Calculated properties

Formula	Space group	Functional	Result
HfGeBr6	R3	r2SCAN	unit cell volume (hexagonal axes) 795.4 Å³; number of formula units Z 3
Ga₂Si₂O₇	C2/m	SevenNet-l3i5 (machine-learned potential)	unit cell volume 236.2 Å³; number of formula units Z 2